Within DFT-r2SCAN, MoZn6 intermetallic (C2/m) is found to have a V/N of 14.3 Å³ per atom.

the Si (111)–HfNi2Si2 interface was studied in r2SCAN with HSE06 band edges (remark: this method failed its lab check), where its n-type Schottky barrier equals 0.54 eV and its p-type Schottky barrier equals 0.58 eV.

CmAsO4 (I41/a) was studied in r2SCAN shifted to the HSE06 gap, where its refractive index extrapolated to infinite wavelength equals 1.94, its high-frequency relative permittivity equals 3.75, its real part of the complex refractive index at 589 nm equals 1.96, its long-wavelength birefringence equals 0.019, its birefringence at 589 nm equals 0.020 and its Abbe number equals 50.

Within DFT-r2SCAN, Sr2Au4Zn3Bi (P-4m2) is found to have an Au 5d orbital occupancy per atom of 9.8, an occupied Au 5d band centre relative to EF of -4.77 eV, a Zn 3d orbital occupancy per atom of 10, an occupied Zn 3d band centre relative to EF of -7.51 eV, a Bi 6s orbital occupancy per atom of 1.9 and an occupied Bi 6s band centre relative to EF of -11.24 eV.

Within r2SCAN shifted to the HSE06 gap, NaIrIO6 (P312) is found to have a theoretical absorption edge offset above Eg of 0.08 eV, a photon energy at which the direct absorption coefficient reaches 10 μm⁻¹ of 1.70 eV and an ideal solar cell efficiency for a 0.5 μm thick absorber with direct absorption only of 24.9 %.

ThTe2I2 (C2/m) was studied in r2SCAN+rVV10, where its elastic stiffness C11 equals 35.8 GPa, its elastic stiffness C12 equals 16.5 GPa, its elastic stiffness C13 equals 4.8 GPa, its elastic stiffness C22 equals 43.3 GPa, its elastic stiffness C23 equals 10.5 GPa and its elastic stiffness C33 equals 23.0 GPa.

Within r2SCAN+rVV10, a (105)-oriented surface of Mo2Tc intermetallic (I4/mmm) is found to have a γ_surf of 3.41 J/m^2.

EuAl3CmO7 (Cmm2) was studied in DFT-r2SCAN, where its net magnetisation equals 0.00 μB per formula unit and its DOS spin polarization at EF equals 79 %.

calcium iridium arsenide (Ca2Ir3As4) (Fmmm) was studied in DFT-r2SCAN, where its Ir 5d orbital occupancy per atom equals 7.9, its occupied Ir 5d band centre relative to EF equals -3.59 eV, its As 4s orbital occupancy per atom equals 1.8, its occupied As 4s band centre relative to EF equals -11.60 eV, its As 4p orbital occupancy per atom equals 3.7 and its occupied As 4p band centre relative to EF equals -4.15 eV.

Within DFT-r2SCAN, lanthanum gold zinc germanide (La2Au3ZnGe4) (P-4m2) is found to have a Zn 3d orbital occupancy per atom of 9.9, an occupied Zn 3d band centre relative to EF of -7.77 eV, a Ge 4s orbital occupancy per atom of 1.5, an occupied Ge 4s band centre relative to EF of -8.81 eV, a Ge 4p orbital occupancy per atom of 3.1 and an occupied Ge 4p band centre relative to EF of -3.50 eV.

half-Heusler yttrium platinum antimonide was studied in r2SCANh, where its E_form equals -1.44 eV atom⁻¹.

Within DFT-r2SCAN, Ag2Ta3TeS6 (Amm2) is found to have a DOS(EF) (with SOC) of 0.28 per eV per atom.

copper niobate (P-1) (temperature: 600 K) was studied in DFT-r2SCAN, where its ω at 50% κph accumulation (100 nm grains) equals 97 cm-1 and its ω at 90% κph accumulation (100 nm grains) equals 412 cm-1.

ordered Ge0.625Si0.375 (Cm) ((010) plane strained biaxially by -1%) was studied in DFT-PBEsol, where its lowest zone-center optical phonon frequency (negative if imaginary) equals 64.91 cm-1.

potassium yttrium thorium sulfide (K4Y3ThS8) (R-3m) was studied in r2SCAN+rVV10, where its volume-normalised absorption cross-section of a small spherical particle in water over 400–700 nm equals 0.67 μm²/μm³ and its volume-normalised absorption cross-section of a small spherical particle in water over 700–1350 nm equals 2.9 μm²/μm³.

Within DFT-r2SCAN, cubic Ti3Sb is found to have an average spin moment ms per Ti site including the moments it induces of 0.86 μ_B.

Ag4CdFe2SnO8 (P1) was studied in DFT-r2SCAN, where its shear modulus G equals 33 GPa and its Young's modulus (Y) equals 92 GPa.

Within DFT-r2SCAN, tungsten arsenide (W2As3) (P21/m) is found to have a wavelength at the reflectance minimum of 490 nm and a R at the reflectance dip of 44 %.

Nb2GeSe2 (R-3m) (-1.2% strain applied along the [1-100] axis) was studied in rev-vdW-DF2, where its mean density of states in a window of roughly ±0.2 eV centred on EF equals 0.586 states/eV per atom, its strain energy per atom equals 0.883 meV per atom and its σ_uniaxial (tensile > 0) equals -1.098 GPa.

Within DFT-HSE06, Bi3SbS6(10-1) surface (P21/m) (S termination above Bi, from the bulk band edges) is found to have a CBM depth below vacuum of 4.34 eV.

Within DFT-HSE06, NaBeAsO4 (I-4) is found to have a theoretical band gap Eg of 6.48 eV.

D022 VNi3 (I4/mmm) was studied in DFT-r2SCAN, where its theoretical band gap Eg equals 0.00 eV.

PaCm4O10 (I4/mmm) was studied in DFT-r2SCAN, where its E_form equals -3.37 eV atom⁻¹.

Tungsten incorporated on the zirconium sublattice in MgSc2Zr intermetallic (P4/mmm) (1 of 8 replaced) was studied in OFR2, where its mean density of states in a window of roughly ±0.4 eV centred on EF equals 1.058 states/eV per atom.

Within DFT-r2SCAN, B2SO6 (Ibam) (temperature: 600 K) is found to have an ω at 50% κph accumulation (100 nm grains) of 153 cm-1 and an ω at 90% κph accumulation (100 nm grains) of 624 cm-1.

calcium fluoride(331) surface (Fm-3m) (F termination above Ca) was studied in DFT-r2SCAN, where its perpendicular relaxation of the outermost fluorine atoms away from the slab's central plane equals 0.00 Å.

Within SCAN+rVV10, ordered Ba0.75Sr0.25(100) surface (C2/m) (d_slab = 15.3 Å) (remark: doubtful: it includes the strain energy of another functional's geometry) is found to have a γ_surf of 0.37 J/m^2.

Within DFT-r2SCAN, calcium palladium antimonide (CaPd4Sb2) (P42/mnm) is found to have an imaginary part of the interband dielectric function at 3 eV of 7.4 and an imaginary part of the interband dielectric function at 5 eV of 5.2.

titanium tantalum oxide (TiTaO4) (P21/c) was studied in r2SCAN+U shifted to the HSE06 gap, where its refractive index extrapolated to infinite wavelength equals 2.26, its high-frequency relative permittivity equals 5.12, its long-wavelength birefringence equals 0.142, its birefringence at 589 nm equals 0.224 and its photon energy at which the direct absorption coefficient reaches 1 μm⁻¹ equals 2.25 eV.

Within DFT-r2SCAN, ordered Sr0.25Ca0.75Mg2 (R3m) is found to have a DOS at the Fermi level of 0.65 per eV per atom.

Within DFT-r2SCAN, CaLa3Zn3 intermetallic (Cmmm) is found to have an E_form of -0.23 eV atom⁻¹.

Electrons in HfTiS4 (C2/m) was studied in HSE06 with spin–orbit coupling, where its maximum PF/τ at 300 K equals 19 ×10¹⁰ W/(m K² s), its maximum PF/τ at 600 K equals 54 ×10¹⁰ W/(m K² s) and its maximum PF/τ at 900 K equals 87 ×10¹⁰ W/(m K² s).